DFT results

Formula	Symmetry	System	Functional	Remark	Result	experiment
Ga3Ni2Eu	Cmcm	-	DFT (r2SCAN)	-	hull distance 0.0 meV atom⁻¹; cohesive energy of the solid 3.89 eV atom⁻¹; Fermi-level density of states 0.59 per eV per atom; γ_bare 8.40 mJ/(mol K²); density ρ 8.06 g cm⁻³	-
amorphous Hf0.63Ti0.2La0.17O1.92	-	-	r2SCAN+rVV10	a learned potential made the glass	phonon contribution to the entropy at 300 K 2.49 k_B per atom; energy of zero-point motion 66.4 meV atom⁻¹	-
Pt3GdBa4O12	C2/m	-	DFT (r2SCAN)	-	hull distance 7 meV atom⁻¹; cohesive energy of the solid 5.26 eV atom⁻¹; Fermi-level density of states 0.38 per eV per atom; γ_bare 18.0 mJ/(mol K²); density ρ 8.07 g cm⁻³; heat of formation with spin-orbit effects included -2.115 eV atom⁻¹	-
HoNi4As2	P42/mnm	-	DFT (r2SCAN)	-	hull distance 2 meV atom⁻¹; Fermi-level density of states 0.70 per eV per atom; γ_bare 11.55 mJ/(mol K²); density ρ 9.49 g cm⁻³	-
Ba2SnGe	P21/m	-	DFT (r2SCAN)	-	hull distance 14 meV atom⁻¹; cohesive energy of the solid 3.57 eV atom⁻¹; Fermi-level density of states 0.25 per eV per atom; γ_bare 2.32 mJ/(mol K²); density ρ 5.29 g cm⁻³; heat of formation with spin-orbit effects included -0.770 eV atom⁻¹	-
La3Ga4Ge4	Immm	-	DFT (r2SCAN)	-	hull distance 111 meV atom⁻¹; cohesive energy of the solid 4.11 eV atom⁻¹; Fermi-level density of states 0.44 per eV per atom; γ_bare 11.3 mJ/(mol K²); density ρ 6.58 g cm⁻³	-
TmNi2Ge2	I4/mmm	-	DFT (r2SCAN)	-	hull distance 0.0 meV atom⁻¹; Fermi-level density of states 0.59 per eV per atom; γ_bare 7.00 mJ/(mol K²); density ρ 9.23 g cm⁻³	-
CuCo4Hf	F-43m	-	DFT (r2SCAN)	-	hull distance 57 meV atom⁻¹; cohesive energy of the solid 4.97 eV atom⁻¹; Fermi-level density of states 1.02 per eV per atom; γ_bare 14.40 mJ/(mol K²); density ρ 10.51 g cm⁻³; heat of formation with spin-orbit effects included -0.116 eV atom⁻¹	-
NbHf2Se2Te4	P3m1	ε_biax = +3% in the (0001) plane	PBEsol+DMFT	-	linear specific heat coefficient γ 11.934 mJ/(mol K²)	-
NiTiSi4	F222	-	PBEsol+DMFT	-	linear specific heat coefficient γ 7.740 mJ/(mol K²)	-
vanadium(IV) oxide (VO2)	C2/c	-	r2SCAN+U	-	Cv (T = 50 K) 4.8 J/(mol K); Cv (T = 100 K) 18.9 J/(mol K); Cv (T = 200 K) 41.7 J/(mol K); Cv (T = 298 K) 54.0 J/(mol K); Cv (T = 600 K) 67.8 J/(mol K); Cv (T = 1000 K) 72.0 J/(mol K)	VO2 (P21/c): heat capacity 59 J/(mol K) (298 K)
RuMnNa2O6	P21/c	-	r2SCAN+U	-	hull distance 98 meV atom⁻¹; Fermi-level density of states 0.34 per eV per atom; γ_bare 8.0 mJ/(mol K²); density ρ 4.87 g cm⁻³	-
Y3FrF10	Fm-3m	-	DFT (r2SCAN)	-	phonon entropy at 50 K 27 J/(mol K); phonon entropy at 100 K 97 J/(mol K); phonon entropy at 200 K 244 J/(mol K); phonon entropy at 298 K 358 J/(mol K); phonon entropy at 600 K 587 J/(mol K); phonon entropy at 1000 K 760 J/(mol K)	-
Ga3Co8Mn4As	R-3m	-	DFT (r2SCAN)	-	hull distance 0.0 meV atom⁻¹; cohesive energy of the solid 4.12 eV atom⁻¹; Fermi-level density of states 0.48 per eV per atom; γ_bare 17.9 mJ/(mol K²); density ρ 8.82 g cm⁻³	-
RuCa2Si2	C2/m	-	DFT (r2SCAN)	-	hull distance 56 meV atom⁻¹; cohesive energy of the solid 4.58 eV atom⁻¹; Fermi-level density of states 0.46 per eV per atom; γ_bare 5.45 mJ/(mol K²); density ρ 3.80 g cm⁻³	-
Pt5Rh2	C2/m	-	DFT (r2SCAN)	-	hull distance 4 meV atom⁻¹; cohesive energy of the solid 5.63 eV atom⁻¹; Fermi-level density of states 1.24 per eV per atom; γ_bare 20.44 mJ/(mol K²); density ρ 18.73 g cm⁻³; heat of formation with spin-orbit effects included -0.023 eV atom⁻¹	-